First-principles data

formula; space group; functional; elastic stiffness constant C44 [GPa]; elastic stiffness constant C55 [GPa]; elastic stiffness constant C66 [GPa]
Y3PdO; Cmcm; r2SCAN meta-GGA; 18.2; 57.0; 43.8